Computed values

CrSnSe2 in R-3m was studied in DFT-r2SCAN, where its band center ε_4p − E_F of occupied Se states equals -3.00 eV. AuSnSe in Pnma, #62 was studied in r²SCAN+rVV10, where its band center ε_4p − E_F of occupied Se states equals -3.72 eV. InSnSe in P-3m1, #164 was studied in r²SCAN+rVV10, where its band center ε_5p − E_F of occupied Sn states equals -3.09 eV, its 4p orbital population per Se atom (occupied states) equals 4.5 and its band center ε_4p − E_F of occupied Se states equals -3.63 eV. Within DFT-r2SCAN, Y6AsP2S3 in C2/m is found to have a band center ε_3p − E_F of occupied P states of -3.42 eV, a 3p orbital population per S atom (occupied states) of 4.7 and a band center ε_3p − E_F of occupied S states of -5.22 eV.